| Formula | Space group | System | Method | Remark | Result |
|---|---|---|---|---|---|
| Ag3RuBr8 | C222 | - | r2SCAN+rVV10 | - | largest spin moment within a sphere 1.11 μB |
| K$_3$EuSi$_3$O$_8$(OH)$_2$ | No. 62 | - | r²SCAN | - | net magnetic moment 0.32 μB/atom |
| Mg$_3$AuAg$_2$ | No. 123 | - | LDA | - | density of states within about 0.2 eV of the Fermi level 0.294 states/eV per atom |
| AgScSeS | R3m | electrons | r2SCAN+SOC | The undoped crystal's own electrons and holes change the coefficient by 10 μV/K or more up to 10¹⁸ per cm³ at 900 K, and the second set's often at heavier doping and lower temperature too. Those values hang on the gap, and on giving electrons and holes the same relaxation time. r2SCAN usually makes a gap too narrow. HSE06 gives these bands a gap of 1.82 eV | Seebeck coefficient at 900 K (doping 1e+18 per cm³) -738 μV/K; Seebeck coefficient at 900 K (doping 1e+19 per cm³) -551 μV/K; Seebeck coefficient at 900 K (doping 1e+20 per cm³) -354 μV/K; Seebeck coefficient at 900 K (doping 1e+21 per cm³) -167 μV/K |